Calculated properties

* Ta4BSe5 in C2/m: DFT (r2SCAN) unscreened Drude ħω_p 2.30 eV, minimum unscreened plasma energy over polarizations 0.81 eV, lowest plasmon energy 21.45 eV, solar absorptivity of the opaque material 57 %, visible light transmission (VLT) through a 10 nm film 27 %, spectral width of the hyperbolic regime 0.50 eV
* Ca$_{2}$Pd$_{9}$Sr in R$\bar{3}$m: DFT (r2SCAN) unscreened Drude ħω_p 3.09 eV, minimum unscreened plasma energy over polarizations 2.40 eV, lowest plasmon energy 8.60 eV, −ε′/ε″ (633 nm) 0.35, solar absorptivity of the opaque material 39 %, visible light transmission (VLT) through a 10 nm film 27 %
* LaPPt$_{3}$ in P4mm: DFT (r2SCAN) unscreened Drude ħω_p 3.88 eV, minimum unscreened plasma energy over polarizations 3.74 eV, lowest plasmon energy 13.89 eV, −ε′/ε″ (633 nm) 0.32, solar absorptivity of the opaque material 42 %, visible light transmission (VLT) through a 10 nm film 31 %
* BiMg$_{4}$Pt in C2/c: DFT (r2SCAN) unscreened Drude ħω_p 3.46 eV, minimum unscreened plasma energy over polarizations 2.96 eV, lowest plasmon energy 11.46 eV, −ε′/ε″ (633 nm) 0.15, solar absorptivity of the opaque material 40 %, visible light transmission (VLT) through a 10 nm film 22 %
* Au$_{4}$Ba$_{3}$Mg$_{4}$ in I$\bar{4}$3m: DFT (r2SCAN) unscreened Drude ħω_p 3.59 eV, lowest plasmon energy 7.93 eV, −ε′/ε″ (633 nm) 0.79, solar absorptivity of the opaque material 34 %, visible light transmission (VLT) through a 10 nm film 39 %, ⟨ε$_{2}$^inter⟩ (800–2500 nm) 34
* Mg2HfPd9 in P4/mmm: DFT (r2SCAN) unscreened Drude ħω_p 4.54 eV, minimum unscreened plasma energy over polarizations 3.89 eV, solar absorptivity of the opaque material 40 %, visible light transmission (VLT) through a 10 nm film 13 %, spectral width of the hyperbolic regime 0.00 eV, ⟨ε$_{2}$^inter⟩ (800–2500 nm) 24
* B$_{4}$Fe$_{5}$Zr$_{2}$ in Fmmm: DFT (r2SCAN) unscreened Drude ħω_p 2.94 eV, minimum unscreened plasma energy over polarizations 2.68 eV, lowest plasmon energy 19.86 eV, solar absorptivity of the opaque material 46 %, visible light transmission (VLT) through a 10 nm film 24 %, spectral width of the hyperbolic regime 0.00 eV
* Ag$_{2}$SrZn$_{10}$ in Fmmm: DFT (r2SCAN) unscreened Drude ħω_p 6.06 eV, minimum unscreened plasma energy over polarizations 5.23 eV, lowest plasmon energy 10.46 eV, −ε′/ε″ (633 nm) 1.0, solar absorptivity of the opaque material 22 %, visible light transmission (VLT) through a 10 nm film 21 %